DFT results

| Formula | Symmetry | Theory | Result |
|---|---|---|---|
| Lu₃BeSiAsS₆ | P6₃, hexagonal | r2SCANh | unit-cell volume 485.0 Å³; number of atoms in the cell 24 |
| MnPt14Ga | Amm2 | DFT (r2SCAN) | unit-cell volume (Z = 2) 488.3 Å³; volume per atom 15.26 Å³ |
| Mo₂TiSiC₄ | P3m1, trigonal | optB86b-vdW | unit-cell volume (8 atoms) 97.56 Å³ |
| Ca2LaInSe3S | Pm | MACE-MPA-0+D3(BJ) (machine-learned potential) | unit-cell volume (Z = 1) 214.5 Å³ |
| Li₅NbO₅ | C2/m, monoclinic | DFT (PBE) | unit-cell volume 217.6 Å³; number of atoms in the cell 22; volume per atom 9.889 Å³ |
| BaSrCa₂S₈ | P2, monoclinic | hybrid DFT (HSE06) | unit-cell volume (12 atoms) 309.4 Å³; volume per atom 25.79 Å³ |
| Cs₂KIrF₆ | Fm3̄m, cubic | r2SCAN+SOC | unit-cell volume (40 atoms) 755.8 Å³ |
| Mn2IrN | P-6m2 | DFT (PBEsol) | unit-cell volume (4 atoms) 39.69 Å³ |
| SrCaIr4Ge4 | Cmmm | PET-OMAD-S (machine-learned potential) | unit-cell volume (20 atoms) 361.8 Å³ |
| MgNiAl₂ | Fm3̄m, cubic | DFT (r2SCAN) | unit-cell volume 228.0 Å³; number of atoms in the cell 16; volume per atom 14.25 Å³ |
| Rb₂PbSnCl₆ | P4/m, tetragonal | DFT (PBEsol) | unit-cell volume 324.7 Å³; number of atoms in the cell 10; volume per atom 32.47 Å³ |
| MnPdPtZn | I4̄m2, tetragonal | DFT (r2SCAN) | unit-cell volume 115.0 Å³; number of formula units Z 2 |